Computed values

At the PBEsol level, MgCdTe2 (P-4m2) shows a unit cell volume of 135.2 Å³ and a number of formula units Z of 1.

At the r2SCAN+rVV10 level, CsAuBr3 (C2/m) shows a unit cell volume (Z = 4) of 684.2 Å³.

According to MACE-MPA-0 (machine-learned potential), MoO4Sn (I4_1md) (remark: not the ground state) has a unit cell volume of 299.5 Å³ and a number of atoms in the cell of 24.

According to r2SCAN, Hf2N2O (I4/mmm) has a unit cell volume of 172.9 Å³, a number of formula units Z of 2 and a volume per atom of 17.29 Å³.

According to r2SCAN, C3NaNb4S2 (P-3m1) has a unit cell volume of 135.3 Å³ and a number of atoms in the cell of 10.

At the PET-MAD-S 1.6 (machine-learned potential) level, PtSi2 (Pnnm) shows a unit cell volume of 95.86 Å³ and a number of atoms in the cell of 6.

At the r2SCAN level, PdPtSe4 (P21/c) shows a unit cell volume of 239.7 Å³, a number of atoms in the cell of 12 and a volume per atom of 19.97 Å³.

According to MACE-MPA-0+D3(BJ) (machine-learned potential), CdZnTe2 (Cm) has a unit cell volume of 508.3 Å³ and a number of formula units Z of 4.